Calculated properties

Ba2ScO4 (space group I4/mmm, no. 139) was studied in r2SCAN meta-GGA, where its density of states at the Fermi energy equals 0.62 per eV per atom.

Ca3Ir2As4 (space group C2/m, no. 12) was studied in r2SCAN meta-GGA, where its density of states at the Fermi energy equals 0.39 per eV per atom.

Within r2SCAN meta-GGA, Ag2AuGa8 (space group C2/m) is found to have a density of states at the Fermi energy of 0.29 per eV per atom.

Ni2In-type Co2Ge was studied in r2SCAN meta-GGA, where its density of states at the Fermi energy equals 0.62 per eV per atom.

Within r2SCAN meta-GGA, Pd8SnSi2 (space group C2/m, no. 12) is found to have a density of states at the Fermi energy of 0.35 per eV per atom.

Within r2SCAN meta-GGA, Hf8Fe2Pt (space group C2/m, no. 12) is found to have a density of states at the Fermi energy of 0.74 per eV per atom.

Within r2SCAN meta-GGA, CoTi3Te6 (space group R-3, no. 148) is found to have a density of states at the Fermi energy of 0.49 per eV per atom.

Within r2SCAN meta-GGA, Sc11Ag4Zn9 (space group Cmmm, no. 65) is found to have a density of states at the Fermi energy of 0.72 per eV per atom.

Ti3Ir2Zn (space group P4/mmm) was studied in r2SCAN meta-GGA, where its density of states at the Fermi energy equals 0.88 per eV per atom.

Within r2SCAN+rVV10, Ba6RhF (space group C2/m, no. 12) is found to have a density of states at the Fermi energy of 0.68 per eV per atom.

Within r2SCAN meta-GGA, NbCr (space group Pm-3m, no. 221) is found to have a density of states at the Fermi energy of 0.97 per eV per atom.

Within r2SCAN meta-GGA, Ti6PdPt (space group Pm-3, no. 200) is found to have a density of states at the Fermi energy of 0.79 per eV per atom.

BaFePu2N4 (space group Cmcm, no. 63) was studied in r2SCAN meta-GGA, where its density of states at the Fermi energy equals 0.50 per eV per atom.

Within r2SCAN+U, Ac3Cu2CoO9 (space group P-3m1, no. 164) is found to have a density of states at the Fermi energy of 0.053 per eV per atom.

SrCu6Al6 (space group Immm) was studied in r2SCAN meta-GGA, where its density of states at the Fermi energy equals 0.28 per eV per atom.

Within r2SCAN meta-GGA, Sc2Pt3Cu4 (space group C2/m, no. 12) is found to have a density of states at the Fermi energy of 0.43 per eV per atom.

Ag2InSe2S (space group Cc, no. 9) was studied in r2SCAN+rVV10, where its density of states at the Fermi energy equals 0.53 per eV per atom.

Within r2SCAN meta-GGA, NiPtCuIn (space group F-43m, no. 216) is found to have a density of states at the Fermi energy of 0.45 per eV per atom.

Within r2SCAN meta-GGA, Mg4Pt7Ga6 (space group Im-3m, no. 229) is found to have a density of states at the Fermi energy of 0.34 per eV per atom.

Dy5Tl3 (space group I4/mcm, no. 140) was studied in r2SCAN meta-GGA, where its density of states at the Fermi energy equals 0.54 per eV per atom.

CaPd2As2 (space group P4/mmm, no. 123) was studied in r2SCAN meta-GGA, where its density of states at the Fermi energy equals 0.30 per eV per atom.

Fe3IrPd12 (space group P4/mmm, no. 123) was studied in r2SCAN meta-GGA, where its density of states at the Fermi energy equals 0.69 per eV per atom.

Within r2SCAN+rVV10, TlSn5Br12 (space group C2/m, no. 12) is found to have a density of states at the Fermi energy of 0.30 per eV per atom.

LuNiP (space group P63/mmc, no. 194) was studied in r2SCAN meta-GGA, where its density of states at the Fermi energy equals 0.38 per eV per atom.

Within r2SCAN meta-GGA, ZrPt2 (space group Pnma, no. 62) is found to have a density of states at the Fermi energy of 0.30 per eV per atom.

Y2Sc3Si4 (space group Pnma, no. 62) was studied in r2SCAN meta-GGA, where its density of states at the Fermi energy equals 0.79 per eV per atom.

Y3IrPt2Zn3 (space group P-62m, no. 189) was studied in r2SCAN meta-GGA, where its density of states at the Fermi energy equals 0.55 per eV per atom.

Within r2SCAN meta-GGA, VAu3Al (space group P-1, no. 2) is found to have a density of states at the Fermi energy of 0.38 per eV per atom.

Ca5Pu3N8 (space group R-3m, no. 166) was studied in r2SCAN meta-GGA, where its density of states at the Fermi energy equals 0.15 per eV per atom.

Within r2SCAN meta-GGA, Ti4GeSi7 (space group I212121) is found to have a density of states at the Fermi energy of 0.36 per eV per atom.

Ce4Pa3UN8 (space group R-3m, no. 166) was studied in r2SCAN meta-GGA, where its density of states at the Fermi energy equals 0.63 per eV per atom.

K4Np3VS8 (space group R-3m, no. 166) was studied in r2SCAN+rVV10, where its density of states at the Fermi energy equals 0.20 per eV per atom.